DFT results

| crystal | space group | system | functional | result |
|---|---|---|---|---|
| Pd3P2S8 | P-3m1 | Pd vacancy | HSE | transition level above valence band (-1/-2) 1.64 eV; transition level below conduction band (-1/-2) 0.96 eV |
| alpha-N₄Si₃ | P31c | Sc_Si, 6c (0.08, 0.51, 0) | HSE | transition level above valence band (+1/-1) 0.91 eV; transition level below conduction band (+1/-1) 5.23 eV |
| H₂Mg₃NaO₁₂P₃ | C2/c | - | r²SCAN | mean Bader charge (Na) 0.90 e; mean Bader charge (Mg) 1.78 e; mean Bader charge (H) 0.67 e; mean Bader charge (P) 3.89 e; mean Bader charge (O) -1.60 e |
| AuBa₆Pt₂ | P-31m | - | GGA-PBEsol | lowest optical phonon at the zone centre (negative if imaginary) 32.78 cm⁻¹ |